First-principles data

LaNbRu2 in P4/mmm / r2SCAN meta-GGA / unit cell volume (4 atoms): 75.12 Å³
Hf3SnO8 in I-42m / r2SCAN meta-GGA / unit cell volume (Z = 2): 269.2 Å³